- brannerite-type manganese(II) metavanadate in No. 12: PBEsol+U static εr 22
- tetragonal CeTeCl(0 0 1) slab in No. 129, 8.1 Å film: GGA-PBEsol magnetic moment per atom 0.3 μB per atom
- tetragonal WFeRhPt in No. 119: r2SCAN + spin-orbit coupling iron orbital moment m_orb for S ∥ c 0.089 μB, platinum orbital moment m_orb for S ∥ c 0.009 μB, orbital moment per Fe atom (M ∥ a) 0.068 μB
- monoclinic Cd3Tl2Sb3 in No. 12: r2SCAN+rVV10 vib. free energy (50 K) 12 meV atom⁻¹, vib. free energy (100 K) 1 meV atom⁻¹, vib. free energy (200 K) -37 meV atom⁻¹, vib. free energy (298 K) -87 meV atom⁻¹, vib. free energy (600 K) -285 meV atom⁻¹, vib. free energy (1000 K) -607 meV atom⁻¹
- hexagonal Ti6AlSn in No. 187: r²SCAN DOS(EF) 0.67 per eV per atom
- orthorhombic ZnGaSnSb3(0 1 5) slab in No. 44: r2SCAN+rVV10 surface energy per unit area 0.6 J/m2
- monoclinic Na4(O2)F5 in No. 12: r2SCAN shifted to the HSE06 gap refractive index along the b axis at 589 nm 1.74, index of refraction at 589 nm along a principal axis tilted 19° from a 1.88, refractive index at 589 nm at 49° to the c axis 2.14
- triclinic C21H23NO5S in No. 1: r2SCAN + spin-orbit coupling SOC-induced valence-band spin splitting 0.00 meV, energy separation of the spin-split conduction bands 0.00 meV